- Ga4 Ge1 Sb2 Te1 (I4̄2m), Mg_Ga, Δμ at the growth limit of lowest defect ΔH_f: r²SCAN+rVV10 with HSE06 band edges formation energy in the 0 charge state with the Fermi level at the valence band maximum 1.55 eV, formation energy in the -1 charge state with the Fermi level at the valence band maximum 1.57 eV